1. NiAuIn2 (space group P-3m1): PET-OMat-S (machine-learned potential) formation energy per atom -0.18 eV atom⁻¹
2. Y₃RuSi₃ (space group C2/m): r²SCAN formation energy per atom -0.92 eV atom⁻¹
3. C2H6N10 (space group P-1): r2SCAN+rVV10 formation energy per atom 0.09 eV atom⁻¹
4. rock salt BaPo: r²SCAN formation energy per atom -1.88 eV atom⁻¹